Ba3Sc2Ge4O14 in C2 was studied in r²SCAN, where its static relative permittivity equals 12.5.